First-principles data

At the r²SCAN level, CuSO4·H2O (space group P-1) shows an electron effective mass for density of states calculations of 17 m_0, a 300 K effective density of conduction-band states N_C of 1.7e+21 cm^-3, an energy of the next same-spin conduction band above the lowest conduction band of 0.07 eV, an effective mass of holes of 22 m_0, a density of states effective mass of holes of 13 m_0 and an effective density of states in the valence band at 300 K of 1.2e+21 cm^-3.
According to r2SCAN+rVV10, Cs2ZrSe3 (space group No. 63) has an electron effective mass for density of states calculations of 1.5 m_0, a 300 K effective density of conduction-band states N_C of 4.6e+19 cm^-3, a spacing of the two lowest CBs of 0.82 eV, an effective mass of holes of 0.60 m_0, a density of states effective mass of holes of 1.8 m_0 and an effective density of states in the valence band at 300 K of 5.9e+19 cm^-3.
According to r2SCAN+U+rVV10, CsPbVI6 (space group P1) has an electron effective mass for density of states calculations of 6.9 m_0, a 300 K effective density of conduction-band states N_C of 4.6e+20 cm^-3, an energy of the next same-spin conduction band above the lowest conduction band of 0.91 eV, an energy distance to the bottom of the conduction band of opposite spin of 1.32 eV, an effective mass of holes of 2.7 m_0 and a density of states effective mass of holes of 3.1 m_0.
According to r²SCAN, TlHgScF6 (space group P312) has an electron effective mass for density of states calculations of 1.0 m_0, a 300 K effective density of conduction-band states N_C of 2.6e+19 cm^-3, a spacing of the two lowest CBs of 2.65 eV, an effective mass of holes of 2.0 m_0, a density of states effective mass of holes of 3.0 m_0 and an effective density of states in the valence band at 300 K of 1.3e+20 cm^-3.
According to r²SCAN, Tl2ErF5 (space group No. 71) has an electron effective mass for density of states calculations of 1.0 m_0, a 300 K effective density of conduction-band states N_C of 2.7e+19 cm^-3, a spacing of the two lowest CBs of 1.34 eV, an effective mass of holes of 2.1 m_0, a density of states effective mass of holes of 6.0 m_0 and an effective density of states in the valence band at 300 K of 3.7e+20 cm^-3.
According to r²SCAN, Ca3SiP4 (space group No. 62) has an electron effective mass for density of states calculations of 1.4 m_0, a 300 K effective density of conduction-band states N_C of 4.4e+19 cm^-3, a spacing of the two lowest CBs of 0.06 eV, an effective mass of holes of 0.54 m_0, a density of states effective mass of holes of 1.4 m_0 and an effective density of states in the valence band at 300 K of 4.3e+19 cm^-3.
At the r²SCAN level, CaIn2F6 (space group No. 15) shows an electron effective mass for density of states calculations of 3.4 m_0, a 300 K effective density of conduction-band states N_C of 1.6e+20 cm^-3, a spacing of the two lowest CBs of 0.00 eV, an effective mass of holes of 2.6 m_0, a density of states effective mass of holes of 4.1 m_0 and an effective density of states in the valence band at 300 K of 2.1e+20 cm^-3.
According to r2SCAN+rVV10, C4H11N2O6P (space group No. 4) has an electron effective mass for density of states calculations of 5.1 m_0, a 300 K effective density of conduction-band states N_C of 2.9e+20 cm^-3, a spacing of the two lowest CBs of 0.07 eV, an effective mass of holes of 7.9 m_0, a density of states effective mass of holes of 5.3 m_0 and an effective density of states in the valence band at 300 K of 3e+20 cm^-3.
According to r2SCAN+U, LiSrLa3FeO8 (space group No. 38) has an electron effective mass for density of states calculations of 16 m_0, a 300 K effective density of conduction-band states N_C of 1.5e+21 cm^-3, an energy of the next same-spin conduction band above the lowest conduction band of 0.37 eV, an effective mass of holes of 5.1 m_0, a density of states effective mass of holes of 6.2 m_0 and an effective density of states in the valence band at 300 K of 3.9e+20 cm^-3.
At the r2SCAN+rVV10 level, NaScPuBr6 (space group No. 163) shows an electron effective mass for density of states calculations of 6.8 m_0, a 300 K effective density of conduction-band states N_C of 4.4e+20 cm^-3, an energy of the next same-spin conduction band above the lowest conduction band of 0.00 eV, an energy distance to the bottom of the conduction band of opposite spin of 0.35 eV, an effective mass of holes of 15 m_0 and a density of states effective mass of holes of 6.7 m_0.
According to r2SCAN+rVV10, Na3VSe4 (space group No. 215) has an electron effective mass for density of states calculations of 5.6 m_0, a 300 K effective density of conduction-band states N_C of 3.3e+20 cm^-3, a spacing of the two lowest CBs of 0.00 eV, an effective mass of holes of 4.3 m_0, a density of states effective mass of holes of 8.0 m_0 and an effective density of states in the valence band at 300 K of 5.7e+20 cm^-3.
According to r2SCAN+U+rVV10, C4H16Mn2N2O14P2 (space group No. 14) has an electron effective mass for density of states calculations of 8.8 m_0, a 300 K effective density of conduction-band states N_C of 6.5e+20 cm^-3, an energy of the next same-spin conduction band above the lowest conduction band of 0.00 eV, a density of states effective mass of holes of 24 m_0, an effective density of states in the valence band at 300 K of 2.9e+21 cm^-3 and an E(VB) − E(VB−1) in the spin channel of the valence-band maximum of 0.00 eV.